Calculated properties

DFT-HSE06 predicts that Pr2W2O9 (space group P21/c) (remark: 4f levels left out) has a computed minimum vertical gap between the valence and conduction bands of 4.79 eV, a bandgap calculated with spin–orbit coupling (SOC) of 4.74 eV and a computed smallest same-k valence-to-conduction gap with SOC of 4.74 eV.
DFT-PBEsol predicts that LaIr2Al3 (space group #191) has a cell volume per atom of 18 Å3/atom.
DFT-r2SCAN predicts that FeNi3 (space group #194) has a Ni–Ni nearest-neighbor distance of 2.46 Å and a dNN(Fe–Ni) of 2.49 Å.
DFT-r2SCAN predicts that HfZrGe2As2 (space group #99) has a cell volume per atom of 19 Å3/atom.
DFT-r2SCAN predicts that a neutral vacant Ni site (Va_Ni) in Ti2Ni9Rh (space group #123) (site 1c at 0.5 0.5 0, Ni-rich) has an unrelaxed defect formation energy of 1.58 eV and a change in total magnetic moment of 0.6 μB.
DFT-r2SCAN predicts that BeSnAsP (space group #24) (remark: signs depend on the cell's orientation) has a second-order nonlinear coefficient d14 of -37.1 pm/V.
HSE06+SOC predicts that CB electrons in thallium formate (space group #52) has a thermopower S with 1e+18 carriers/cm³ at 600 K of -601 uV/K, a thermopower S with 1e+19 carriers/cm³ at 600 K of -404 uV/K, a thermopower S with 1e+20 carriers/cm³ at 600 K of -226 uV/K and a thermopower S with 1e+21 carriers/cm³ at 600 K of -107 uV/K.
DFT-r2SCAN gives SrPdAs (space group #194) a pressure shift rate of the highest-frequency vibrational mode of 4.8 cm-1/GPa, a γi of the highest-frequency mode of 1.46, a smallest Gruneisen parameter of phonon modes at 50 cm-1 and above of 0.1 and a volumetric elastic modulus of 67 GPa.
DFT-r2SCAN predicts that the (0 1 1) surface of YAgHfS4 (space group #74) (a half layer of Y termination above Ag, from the bulk band edges) has a surface electron affinity (EA) of 3.2 eV.
DFT-r2SCAN predicts that Y5Ge4 (space group #64) has a Tc with μ* = 0.10 of 1.7 K and a Tc with μ* = 0.16 of 0.53 K.
DFT-r2SCAN gives SrHfN2 (space group #129) (at 600 K) a median phonon MFP for thermal transport of 5.0 nm, a median group velocity of heat-carrying phonons of 2.7 km/s and a median relaxation time τ of the heat carriers of 2.2 ps.
r2SCAN+rVV10 gives the Nb2O5(100) (C2/c)/Pt(111) (Fm-3m) interface (remark: an idealized interface; this method failed its lab check) a clamped-ion inverse interface capacitance of -1.9 m²/F and an extra SiO₂-equivalent thickness with electronic screening only of -0.7 Å.
DFT-r2SCAN gives MgPt2Ga (space group #139) an ε2^inter(0.5 eV) of 12, an ε2^inter(0.75 eV) of 26, an ε2^inter(1 eV) of 24, an ε2^inter(1.25 eV) of 18, an ε2^inter(1.5 eV) of 14 and an ε2^inter(2 eV) of 10.
DFT-r2SCAN gives Cu2Mg(PO4)2 (space group #1) a modulus of rigidity (G) of 50.1 GPa, a Young modulus of 127 GPa, a Poisson's ratio (μ) of 0.27, a mass per unit volume of 3.98 g cm⁻³, a bulk modulus of 83.2 GPa and a Ranganathan–Ostoja-Starzewski anisotropy index of 1.4.
DFT-r2SCAN gives Cu4Te5O12Cl4 (space group P4/n) a convex hull distance ΔE_hull of 0.0 meV/atom, an E_coh of 3.61 eV/atom, a mass per unit volume of 4.91 g cm⁻³ and a formation energy with SOC of -0.954 eV/atom.
DFT-PBEsol predicts that La2Ru2GeSi (space group #99) (at 4 GPa) (remark: without LO-TO splitting) has an ω_max(Γ) of 362 1/cm.
DFT-r2SCAN predicts that Sr3Cu4Sn4 (space group #217) has an ε2^inter(0.5 eV) of 52, an ε2^inter(0.75 eV) of 40, an ε2^inter(1 eV) of 40, an ε2^inter(1.25 eV) of 25, an ε2^inter(1.5 eV) of 18 and an ε2^inter(2 eV) of 16.
DFT-HSE06 predicts that RaMn2As2 (space group #139) has a computed minimum vertical gap between the valence and conduction bands of 1.37 eV and a bandgap calculated with spin–orbit coupling (SOC) of 1.06 eV.
DFT-r2SCAN gives Nb10Mo (space group #12) a Drude plasma energy ħΩ_p of 6.27 eV, a root-mean-square Fermi velocity of 4.72 ×10⁵ m/s, a figure of merit ρ0λ of 6.55 ×10⁻¹⁶ Ω m², a minimum plasma frequency of 6.08 eV, a largest principal value of ωp of 6.44 eV and a resistivity–mean free path product along the best axis of 6.26 ×10⁻¹⁶ Ω m².
r2SCAN+SOC gives InGaTe (space group #156) a N(E) within ~0.2 eV of EF of 0.307 states/eV per atom and an avg. Fermi velocity vF of 8.143 10⁵ m/s.
r2SCAN+SOC gives TlTbSe2 (space group R-3m) an undoped Seebeck coefficient α at 900 K (scattering rate ∝ DOS) of 765 uV/K.
r2SCAN+U predicts that Li2Cr(AsO4)(CO3) (space group P21/m) has a convex hull distance ΔE_hull of 43 meV/atom and a mass per unit volume of 3.20 g cm⁻³.
DFT-PBEsol gives NbRu2Al6 (space group #69) an enthalpy of formation of -0.4 eV/atom.
DFT-PBEsol gives ordered Si0.5Ge0.5 (space group #187) (+2.4% shear strain between [0001] and [11-20]) a min. optical phonon freq. at Γ (imag. as negative) of 60.03 1/cm.